Compound, Theory, Cohesive energy E_coh [eV atom⁻¹]
CaC2-type lutetium dicarbide, r2SCAN meta-GGA, 6.83
L12 ZrRh3, r²SCAN+rVV10, 6.60